DFT results

| Compound | Space group | Case | Method | Remark | Result |
|---|---|---|---|---|---|
| NaMg₂V₃O₁₀ | P-1 | - | r²SCAN | - | bulk modulus 78 GPa |
| Sc4In3Si | Pmm2 | - | r²SCAN | - | mean interband ε2 from 800 to 2500 nm 23 |
| MgMn₂S₄ | P2/m | - | r²SCAN | - | elastic constant (C44) 40.9 GPa; elastic constant (C55) 23.4 GPa; elastic constant (C66) 42.1 GPa; elastic constant (C15) 1.1 GPa; elastic constant (C25) 1.9 GPa; elastic constant (C35) 7.0 GPa |
| Ba₃Au₂Zn | P4/mmm | - | r²SCAN | - | plasma frequency 4.10 eV; rms Fermi velocity 4.87 ×10⁵ m/s; resistivity times mean free path 15.4 ×10⁻¹⁶ Ω m²; lowest plasma frequency 4.01 eV; highest plasma frequency 4.27 eV; resistivity times mean free path along best axis 14.8 ×10⁻¹⁶ Ω m² |
| Ba₄Tc₃O₁₂ | R-3m | - | r²SCAN | the magnetic order is undecided | largest atomic moment 1.31 μB; magnetisation 0.00 T |
| In₂AlP₂As | P3m1 | - | GGA-PBEsol | without LO-TO splitting | top optical phonon 422 cm-1 |
| LaNi₅Sn | P6₃/mmc | - | r²SCAN | - | bulk modulus 139 GPa |
| Li5NBr2 | Immm | - | r²SCAN | - | rms displacement at 298 K (Br, a) 0.120 Å; rms displacement at 298 K (Br, b) 0.130 Å; rms displacement at 298 K (Br, c) 0.141 Å |
| beta-silicon nitride | P6₃/m | vacant N site (VN), defect on 2c at 1/3, 2/3, 0.25, in the growth limit where it forms most readily | r²SCAN with HSE06 band edges | further charges may be stable | formation energy with Fermi level in mid gap 3.55 eV |
| BiMo3Te3 | Imma | - | r²SCAN+rVV10 | - | energy of formation -0.20 eV/atom |
| Cs₅AgBi₂ | R-3m | - | HSE | - | calculated least direct gap 1.49 eV; calculated band gap with spin-orbit coupling 0.78 eV; calculated least direct gap with spin-orbit coupling 1.11 eV |
| Ba₂LaBiO₆ | Pn-3 | - | r²SCAN | has imaginary modes | most imaginary phonon frequency -71 cm-1; highest phonon frequency 660 cm-1 |
| Zr₃Ni₄Al₂ | C2/m | - | r²SCAN | - | elastic constant (C11) 160 GPa; elastic constant (C12) 121 GPa; elastic constant (C13) 130 GPa; elastic constant (C22) 220 GPa; elastic constant (C23) 106 GPa; elastic constant (C33) 208 GPa |
| Os(NH₃)₄(NO)Cl₃ | I4mm | - | r²SCAN+rVV10 | - | mean electron mass 3.50 m_e |
| Ba₂Mn(AsO₄)₂ | P2₁/c | - | r²SCAN+U | - | elastic constant (C11) 87.0 GPa; elastic constant (C12) 44.5 GPa; elastic constant (C13) 34.6 GPa; elastic constant (C22) 89.2 GPa; elastic constant (C23) 58.9 GPa; elastic constant (C33) 102 GPa |
| Pm-3m ScF3(110) on Pnma SnSe(100) | - | - | r²SCAN+rVV10 with HSE06 band edges | - | valence offset (film less substrate) -7.88 eV; conduction offset (film less substrate) -0.07 eV |